Computed values

According to r2SCAN, calcium ruthenium aluminum germanide (Ca3Ru6Al2Ge4) (I4/mmm, no. 139) has a total spin moment per formula unit of 0.00 μB.
According to r2SCAN+rVV10, Sn2Cd2As3P (C2, no. 5) has a magnetic moment of 0.00 μB/formula unit.
At the r2SCAN level, Hf6Co8Be15 (Fm-3m) (remark: the magnetic order is undecided) shows a magnetic moment per formula unit of 0.00 μB.
According to r2SCAN, MnZn6Ga (Amm2) has a total spin moment per formula unit of 0.00 μB.